Computed values

Formula, Symmetry, Functional, Remark, Magnetic moment per formula unit [μB]
corundum V₂O₃, -, DFT (PBEsol), other calculations of this phase find no net moment, 2.18
Au₃Fe, I4/mmm, r2SCAN meta-GGA, another spin order may be lower, 3.43